Calculated properties

| formula | space group | system | theory | result |
|---|---|---|---|---|
| tetragonal ZnBeSe2 | P-4m2 | temperature: 300, grain: 20 | r2SCAN meta-GGA | lattice thermal conductivity along [001] at room temperature obtained by solving the BTE with r2SCAN force constants 18.19 W/m·K |
| orthorhombic Na2AuAs | Cmcm | temperature: 300 | r2SCAN+rVV10 | lattice thermal conductivity along [001] at room temperature obtained by solving the BTE with r2SCAN force constants 1.78 W/m·K |
| rhombohedral BeGa2O4 | R-3 | temperature: 300 | r2SCAN meta-GGA | lattice thermal conductivity along [001] at room temperature obtained by solving the BTE with r2SCAN force constants 19.45 W/m·K; κ_lat/α_linear (r2SCAN, 300 K) 9.71 MW/m |
| orthorhombic ZnAlON | Pmn21 | temperature: 300 | r2SCAN meta-GGA | lattice thermal conductivity along [001] at room temperature obtained by solving the BTE with r2SCAN force constants 36.27 W/m·K |